First-principles data

formula, symmetry, case, functional, result
LaPd2Si2, I4/mmm, "neutral La vacancy, La-rich", r2SCAN, unrelaxed defect formation energy 4.94 eV; total moment difference (final − initial) 0.0 μ_B
ClCrSm8Te13, Cmc2_1, -, r2SCAN+rVV10, shortest Cr–Te bond length 2.70 angstrom; shortest Sm–Cl bond length 2.84 angstrom; shortest Sm–Te bond length 3.12 angstrom
Cr5NiS8, P2/m, -, r2SCAN, elastic tensor component C46 -9.8 GPa
trigonal MgAl2C2 (10-11) with a tetragonal copper indium sulfide (101) overlayer, -, -, r2SCAN+rVV10, work of separation 0.907 J m⁻²; minimum interfacial distance 1.90 angstrom; interfacial dipole energy 1.07 eV